Calculated properties

Compound  Space group  Theory  Remark  Result
AuSbSe  Pca2_1, No. 29  r2SCAN+rVV10  -  net moment 0.00 μB/formula unit
Co3P  Cmcm, No. 63  r2SCAN meta-GGA  -  magnetic moment 0.00 μB per formula unit
GaFeMg  I4mm, No. 107  r2SCAN meta-GGA  not the ground state  net magnetic moment per formula unit 2.16 μB
InPtS4  P3, No. 143  r2SCAN+rVV10  -  magnetic moment per formula unit 0.00 μB
PtFe  Amm2, No. 38  GGA-PBEsol  another spin order may be lower  total magnetic moment per formula unit 3.17 μB
PtOsSrB2  Fdd2, No. 43  GGA-PBE  -  magnetic moment 0.00 μB/formula unit
PuSe2  P4/nmm, No. 129  PBEsol+SOC  -  net moment per formula unit 4.61 μB
In2ZnCsSb3  P4_2/mmc, No. 131  r2SCAN+rVV10  -  total spin moment 0.00 μB per formula unit
Ge3Te4  R-3m  r2SCAN+rVV10  -  total spin moment 0.00 μB per formula unit
ZrZnBi2O6  Cc, No. 9  r2SCAN+rVV10  -  total spin moment per formula unit 0.00 μB
BaIn2Te4  Cccm  HSEsol  -  total spin moment 0.00 μB/formula unit
Hf2KSe4  P2/m, No. 10  GGA-PBE  -  net moment 0.00 μB/formula unit
Cs16IF15  Fm-3m, No. 225  r2SCAN meta-GGA  -  magnetic moment per formula unit 0.00 μB
SnZnNa2S4  Pc, No. 7  r2SCAN meta-GGA  -  magnetic moment per formula unit 0.00 μB
NiAs-type SnIr  -  r2SCAN meta-GGA  -  net magnetic moment 0.00 μB per formula unit
B2 PdMn  Pm-3m, No. 221  r2SCAN meta-GGA  not the ground state  total spin moment per formula unit 4.56 μB